Ge6S3Se2Te (Cm), ε_biax = -1.2% in the (001) plane by PET-OMAD-S (machine-learned potential) → volume 21 Å³/atom
Ti5Ge3 (P63/mcm), dilute P solute by r2SCAN (remark: it replaces Ge; with a chemical potential of -1.94 eV for the replaced atom) → heat of solution from its element -3.14 eV
Cu2HgSiTe3Se (Cm), lanthanum on the mercury site by HSE06 → transition level above valence band (+1/0) 0.70 eV, transition level below conduction band (+1/0) 0.00 eV
YCu3Co4O12 (Im-3) by r²SCAN+U → distance to the next valence band 0.00 eV
AuAgPdSn (Ama2) by vdW-DF-cx (remark: doubtful: it includes the strain energy of another functional's geometry) → formation energy -0.2 eV/atom
γ-bismuth triborate, fluorine on the oxygen site, Wyck. 4e, frac. coords [0.23, 0.58, 0.94] by HSE06 (remark: further charges may be stable) → transition level above valence band (+1/-1) 4.07 eV, transition level below conduction band (+1/-1) 0.87 eV
BaTbAgTe3 (Cmcm), neutral silver vacancy, 36-atom cell, chemical potentials of the pure elements by SevenNet-l3i5 (machine-learned potential) (remark: not the ground state) → formation energy 0.3 eV
MoBiF6 (R-3), lead on the bismuth site, 1 out of 4 by mBEEF → net spin moment of the cell 11 μB, largest spin moment on one atom 2.613 μB
ScZr2 (Cmcm) by r2SCAN → mean interband ε2 from 800 to 2500 nm 40
SrCoZn (Imma) by r2SCAN → volume 20 Å³/atom
MgO (Fm-3m), Al on Mg's site next to interstitial H by r2SCAN → binding energy (positive if they attract) (Al_Mg(+1) + H_i(+1) → Al_Mg–H_i(+2)) -0.33 eV, binding energy (positive if they attract) (Al_Mg(+1) + H_i(-1) → Al_Mg–H_i(0)) 0.71 eV
NbV3O10 (P-4m2) by r²SCAN+rVV10 → field gradient Vzz (Nb) 3.61 ×10²¹ V/m², field gradient's asymmetry (Nb) 0.00, quadrupole coupling size (Nb) 27.9 MHz, highest NQR line (Nb) 4.66 MHz
Hf2Ni2InBi (I-42d) by r2SCAN → field gradient Vzz (Hf) 7.70 ×10²¹ V/m², field gradient's asymmetry (Hf) 0.99, quadrupole coupling size (Hf) 627 MHz, highest NQR line (Hf) 120 MHz, field gradient Vzz (Ni) -3.49 ×10²¹ V/m², field gradient's asymmetry (Ni) 0.93
SrPt2Ga5 (Immm) by r2SCAN → elastic constant (C11) 133 GPa, elastic constant (C12) 68.3 GPa, elastic constant (C13) 40.5 GPa, elastic constant (C22) 140 GPa, elastic constant (C23) 62.3 GPa, elastic constant (C33) 151 GPa
hafnium nickel tin half-Heusler, tin vacancy, at the chemical potential limit most favorable to the defect by r²SCAN with HSE06 band edges (remark: further charges may be stable) → formation energy with Fermi level in mid gap 4.11 eV
gold monosulfide (AuS) (C2/m) by LDA (VWN) (remark: doubtful: it includes the strain energy of another functional's geometry) → energy relative to the P21/c structure -10.73 meV/atom
TaNb2Se4S2 (Cm) by r²SCAN+rVV10 → states at the Fermi level per eV per atom of its element (Ta 5d) 0.62, states at the Fermi level per eV per atom of its element (Nb 4d) 0.31, states at the Fermi level per eV per atom of its element (Se 4p) 0.062, states at the Fermi level per eV per atom of its element (S 3p) 0.067
platinum(II) sulfide (PtS) (P4_2/m), for T = 600 K by r2SCAN → frequency below which heat is carried in 100 nm grains (50%) 82 cm-1, frequency below which heat is carried in 100 nm grains (90%) 138 cm-1
EuNi (Cmcm), at the lattice parameters of EuPd by PBEsol → computed band gap 0.0 eV
Mo2Rh5Ir (Amm2) by r2SCAN → elastic constant (C44) 162 GPa, elastic constant (C55) 135 GPa, elastic constant (C66) 130 GPa
orthorhombic barium disilicide by r²SCAN+rVV10 → computed widest gap near the Fermi level 1.011 eV, computed gap between filled and empty levels 1.011 eV [observed: band gap 1.3 eV]
silver (Ag), (311) thin film, approx. thickness 10 Å, Pt instead of the outermost Ag by PBEsol → mean distance to the nearest neighbour 2.723 Å, height between the outermost atoms 7.966 Å, distance from a replaced site to the nearest atom of the rest of the film 2.696 Å
FrIn(SeO4)2 (P-3) by r²SCAN shifted to the HSE06 gap → onset of direct absorption at 1 per μm 5.86 eV, computed onset above band gap 0.88 eV, onset of direct absorption at 10 per μm 6.25 eV, direct absorption at 589 nm 0.00 per μm, efficiency of an ideal solar cell 0.5 μm thick by direct absorption 0.0 %
CaPb5 (P-3m1) by r2SCAN → formation energy -0.2 eV/atom
Nd2O2S(0001) (P-3m1) on CuInSe2(101) (I-42d) by r²SCAN+rVV10 with HSE06 band edges (remark: 4f levels left out) → valence offset (film less substrate) -0.967 eV, conduction offset (film less substrate) 2.18 eV
Ta2ZnAl (Amm2) by r2SCAN → lowest optical phonon at the zone centre (negative if imaginary) 77.77 cm⁻¹
CaCu2O4 (Pmna) by r2SCAN → mean Bader charge (Ca) 1.63 e, mean Bader charge (Cu) 1.26 e, mean Bader charge (O) -1.04 e
alpha-NiS (P63/mmc) by OFR2 → elastic constant C33 225 GPa, elastic constant C44 9.0 GPa, elastic constant C66 19.7 GPa
TbNiSb(110) (F-43m)/CuInSe2(101) (I-42d) junction by r²SCAN+rVV10 → work of separation 1.43 J/m², shortest distance across 2.36 Å, interface dipole -1.10 eV
Ca2Ag4GaAl3 (P-4m2) by r2SCAN → quadrupole coupling size (Ga) 8.40 MHz, highest NQR line (Ga) 4.20 MHz
K3GeSe3 (C2/m) by r²SCAN+rVV10 → bulk over shear modulus 1.70, longitudinal sound speed 3.41 km/s, transverse sound speed 1.96 km/s, mean sound speed 2.18 km/s, Debye temperature 207 K, minimum lattice thermal conductivity 0.42 W/(m K)
La6RhP2S3 (C2/m) by r²SCAN+rVV10 → field gradient Vzz (Rh) 5.27 ×10²¹ V/m², field gradient's asymmetry (Rh) 0.58, field gradient Vzz (P) 0.75 ×10²¹ V/m², field gradient's asymmetry (P) 0.51